| Formula | Symmetry | Theory | Result |
|---|---|---|---|
| CdCl₆NiRb₂ | R3̄m | r2SCAN+U+rVV10 | 3p-projected electron count per Cl site in the occupied bands 5.7; barycentre of the filled part of the Cl 3p band referenced to the valence band edge Ev -1.62 eV |
| Hf4InSnC2 | P-6m2 | r²SCAN | 5s-projected electron count per Sn site in the occupied bands 1.4; occupied Sn 5s band center relative to the Fermi level -7.90 eV; 5p-projected electron count per Sn site in the occupied bands 2.8; occupied Sn 5p band center relative to the Fermi level -3.42 eV; 2p-projected electron count per C site in the occupied bands 3.3; occupied C 2p band center relative to the Fermi level -3.86 eV |
| CuO₉Se₃Sr₂ | P1̄ | r²SCAN | 3d-projected electron count per Cu site in the occupied bands 9.2; barycentre of the filled part of the Cu 3d band referenced to the valence band edge Ev -1.99 eV; 4p-projected electron count per Se site in the occupied bands 2.1; barycentre of the filled part of the Se 4p band referenced to the valence band edge Ev -5.34 eV; 2p-projected electron count per O site in the occupied bands 5.0; barycentre of the filled part of the O 2p band referenced to the valence band edge Ev -3.18 eV |
| Cl₄Li₆O | R3̄c | r²SCAN | 2p-projected electron count per O site in the occupied bands 5.6; barycentre of the filled part of the O 2p band referenced to the valence band edge Ev -0.78 eV; 3p-projected electron count per Cl site in the occupied bands 5.7; barycentre of the filled part of the Cl 3p band referenced to the valence band edge Ev -2.82 eV |
| Ge₂Pd₈S | C2/m | r²SCAN | 4d-projected electron count per Pd site in the occupied bands 9.3; occupied Pd 4d band center relative to the Fermi level -3.01 eV; 4s-projected electron count per Ge site in the occupied bands 1.4; occupied Ge 4s band center relative to the Fermi level -9.68 eV; 4p-projected electron count per Ge site in the occupied bands 2.7; occupied Ge 4p band center relative to the Fermi level -4.45 eV |
| GaLi₃O₆Rh₂ | C2/m | r²SCAN | 2p-projected electron count per O site in the occupied bands 5.0; barycentre of the filled part of the O 2p band referenced to the valence band edge Ev -4.22 eV |
| Ca₂K₂Se₆U | C2/m | r2SCAN+rVV10 | 3p-projected electron count per K site in the occupied bands 6.0; barycentre of the filled part of the K 3p band referenced to the valence band edge Ev -13.00 eV; 6d-projected electron count per U site in the occupied bands 2.9; 5f-projected electron count per U site in the occupied bands 2.8; barycentre of the filled part of the U 5f band referenced to the valence band edge Ev -0.85 eV; 4p-projected electron count per Se site in the occupied bands 4.8 |
| O₈S₂SnSr | P3̄ | r²SCAN | 2p-projected electron count per O site in the occupied bands 4.9; barycentre of the filled part of the O 2p band referenced to the valence band edge Ev -3.50 eV |
| RbRuCl6 | R-3m | r2SCAN+rVV10 | 4p-projected electron count per Rb site in the occupied bands 6.0; barycentre of the filled part of the Rb 4p band referenced to the valence band edge Ev -8.95 eV; 4d-projected electron count per Ru site in the occupied bands 6.0; barycentre of the filled part of the Ru 4d band referenced to the valence band edge Ev -3.92 eV; 3p-projected electron count per Cl site in the occupied bands 5.3; barycentre of the filled part of the Cl 3p band referenced to the valence band edge Ev -1.92 eV |
| K2HgZn3F12 | C2/m | r²SCAN | 2p-projected electron count per F site in the occupied bands 5.7; occupied F 2p band center relative to the Fermi level -2.60 eV |
| C10H22Br2N4O2 | P-1 | r2SCAN+rVV10 | 2p-projected electron count per N site in the occupied bands 3.6; barycentre of the filled part of the N 2p band referenced to the valence band edge Ev -6.46 eV; 4p-projected electron count per Br site in the occupied bands 5.7; barycentre of the filled part of the Br 4p band referenced to the valence band edge Ev -0.24 eV |
| Al₂PtY | Cmcm | r²SCAN | 4d-projected electron count per Y site in the occupied bands 2.1; occupied Y 4d band center relative to the Fermi level -2.41 eV; 5d-projected electron count per Pt site in the occupied bands 9.0; occupied Pt 5d band center relative to the Fermi level -4.12 eV; 3p-projected electron count per Al site in the occupied bands 2.3; occupied Al 3p band center relative to the Fermi level -3.05 eV |
| Br₆Cs₂MoNa | Fm3̄m | r2SCAN+U+rVV10 | 5p-projected electron count per Cs site in the occupied bands 6.0; barycentre of the filled part of the Cs 5p band referenced to the valence band edge Ev -6.74 eV; 4d-projected electron count per Mo site in the occupied bands 4.6; barycentre of the filled part of the Mo 4d band referenced to the valence band edge Ev -2.47 eV; 4p-projected electron count per Br site in the occupied bands 5.6; barycentre of the filled part of the Br 4p band referenced to the valence band edge Ev -1.58 eV |
| monoclinic potassium hexacyanoferrate(III) | - | r²SCAN | 2p-projected electron count per N site in the occupied bands 3.7; barycentre of the filled part of the N 2p band referenced to the valence band edge Ev -2.75 eV |
| BaCs₄O₁₂Pu₃ | R3̄ | r2SCAN+U | 5p-projected electron count per Cs site in the occupied bands 5.9; barycentre of the filled part of the Cs 5p band referenced to the valence band edge Ev -7.02 eV; 5p-projected electron count per Ba site in the occupied bands 5.9; barycentre of the filled part of the Ba 5p band referenced to the valence band edge Ev -11.41 eV; 6d-projected electron count per Pu site in the occupied bands 1.6; barycentre of the filled part of the Pu 6d band referenced to the valence band edge Ev -3.51 eV |
| Cu₂Ti₂Zn₂Zr | C2/m | r²SCAN | 4d-projected electron count per Zr site in the occupied bands 3.6; occupied Zr 4d band center relative to the Fermi level -1.79 eV; 3d-projected electron count per Ti site in the occupied bands 3.1; occupied Ti 3d band center relative to the Fermi level -1.54 eV; 3d-projected electron count per Cu site in the occupied bands 9.7; occupied Cu 3d band center relative to the Fermi level -3.57 eV |
| Al₃C₃Hf₄Ti₂ | C2/c | r²SCAN | 2p-projected electron count per C site in the occupied bands 3.3; occupied C 2p band center relative to the Fermi level -3.45 eV |
| Zr11Co4Zn9 | Cmmm | r²SCAN | 4d-projected electron count per Zr site in the occupied bands 3.4; occupied Zr 4d band center relative to the Fermi level -1.94 eV; 3d-projected electron count per Co site in the occupied bands 7.9; occupied Co 3d band center relative to the Fermi level -1.98 eV; 3d-projected electron count per Zn site in the occupied bands 9.9; occupied Zn 3d band center relative to the Fermi level -7.17 eV |
| Ca₂Cu₂Zn₃ | C2/m | r²SCAN | 3d-projected electron count per Cu site in the occupied bands 9.8; occupied Cu 3d band center relative to the Fermi level -3.29 eV; 3d-projected electron count per Zn site in the occupied bands 10; occupied Zn 3d band center relative to the Fermi level -7.43 eV |
| Ba₂S | P4₂/mnm | r2SCAN+rVV10 | 5p-projected electron count per Ba site in the occupied bands 6.0; occupied Ba 5p band center relative to the Fermi level -14.68 eV; 3p-projected electron count per S site in the occupied bands 5.5; occupied S 3p band center relative to the Fermi level -3.96 eV |
| ordered K₀.₅Li₀.₅PuCl₄ | P2/m | r2SCAN+U | 3p-projected electron count per K site in the occupied bands 6.0; barycentre of the filled part of the K 3p band referenced to the valence band edge Ev -12.19 eV; 6d-projected electron count per Pu site in the occupied bands 1.7; 5f-projected electron count per Pu site in the occupied bands 5.2; barycentre of the filled part of the Pu 5f band referenced to the valence band edge Ev -0.49 eV; 3p-projected electron count per Cl site in the occupied bands 5.5 |
| C12H30N2O7 | R3 | r2SCAN+rVV10 | 2p-projected electron count per C site in the occupied bands 2.8; barycentre of the filled part of the C 2p band referenced to the valence band edge Ev -5.66 eV; 1s-projected electron count per H site in the occupied bands 0.6; barycentre of the filled part of the H 1s band referenced to the valence band edge Ev -5.72 eV; 2p-projected electron count per O site in the occupied bands 4.7; barycentre of the filled part of the O 2p band referenced to the valence band edge Ev -3.77 eV |
| C₁₀H₁₅Cl₂N₃Zn | P1̄ | r2SCAN+rVV10 | 2p-projected electron count per N site in the occupied bands 3.5; barycentre of the filled part of the N 2p band referenced to the valence band edge Ev -4.38 eV; 1s-projected electron count per H site in the occupied bands 0.7; barycentre of the filled part of the H 1s band referenced to the valence band edge Ev -5.45 eV; 3d-projected electron count per Zn site in the occupied bands 10; barycentre of the filled part of the Zn 3d band referenced to the valence band edge Ev -4.79 eV |
| Hf₂InZn₂ | P4/mbm | r²SCAN | 5p-projected electron count per In site in the occupied bands 3.0; occupied In 5p band center relative to the Fermi level -3.25 eV |
| C₁₀H₂₂O₄ | P2₁/c | r2SCAN+rVV10 | 2p-projected electron count per C site in the occupied bands 2.9; barycentre of the filled part of the C 2p band referenced to the valence band edge Ev -4.21 eV; 1s-projected electron count per H site in the occupied bands 0.7; barycentre of the filled part of the H 1s band referenced to the valence band edge Ev -4.56 eV; 2p-projected electron count per O site in the occupied bands 4.7; barycentre of the filled part of the O 2p band referenced to the valence band edge Ev -3.59 eV |
| Sc3GaO | C2/m | r²SCAN | 3d-projected electron count per Sc site in the occupied bands 1.7; occupied Sc 3d band center relative to the Fermi level -2.00 eV; 4s-projected electron count per Ga site in the occupied bands 1.3; occupied Ga 4s band center relative to the Fermi level -6.46 eV; 4p-projected electron count per Ga site in the occupied bands 2.8; occupied Ga 4p band center relative to the Fermi level -1.89 eV |
| Cu₃S₄Si | I4̄2m | r²SCAN | 3d-projected electron count per Cu site in the occupied bands 9.7; occupied Cu 3d band center relative to the Fermi level -2.13 eV; 3p-projected electron count per Si site in the occupied bands 2.2; 3p-projected electron count per S site in the occupied bands 4.8; occupied S 3p band center relative to the Fermi level -4.10 eV |
| Ge₄La₂MnRh₃ | P4̄m2 | r²SCAN | 5d-projected electron count per La site in the occupied bands 2.1; occupied La 5d band center relative to the Fermi level -2.73 eV; 4f-projected electron count per La site in the occupied bands 0.2; occupied La 4f band center relative to the Fermi level -2.05 eV; 3d-projected electron count per Mn site in the occupied bands 5.6; occupied Mn 3d band center relative to the Fermi level -3.10 eV |
| Al₄AuBa₂Ga₃ | P4̄m2 | r²SCAN | 4p-projected electron count per Ga site in the occupied bands 2.6; occupied Ga 4p band center relative to the Fermi level -2.77 eV; 3p-projected electron count per Al site in the occupied bands 2.2; occupied Al 3p band center relative to the Fermi level -3.17 eV |
| Al₂Ba₃In₂ | C2/m | r²SCAN | 5p-projected electron count per Ba site in the occupied bands 6.0; occupied Ba 5p band center relative to the Fermi level -14.05 eV; 5s-projected electron count per In site in the occupied bands 1.5; occupied In 5s band center relative to the Fermi level -5.07 eV; 5p-projected electron count per In site in the occupied bands 2.7; occupied In 5p band center relative to the Fermi level -1.20 eV |
| Bi₂In₃Mg₄ | P1̄ | r2SCAN+rVV10 | 5s-projected electron count per In site in the occupied bands 1.6; occupied In 5s band center relative to the Fermi level -5.07 eV; 5p-projected electron count per In site in the occupied bands 2.4; occupied In 5p band center relative to the Fermi level -3.14 eV; 6s-projected electron count per Bi site in the occupied bands 1.9; occupied Bi 6s band center relative to the Fermi level -11.10 eV |
| CoGa₃Si₂Y₃ | P6̄2m | r²SCAN | 4p-projected electron count per Ga site in the occupied bands 2.2; occupied Ga 4p band center relative to the Fermi level -3.57 eV; 3p-projected electron count per Si site in the occupied bands 2.9; occupied Si 3p band center relative to the Fermi level -2.96 eV |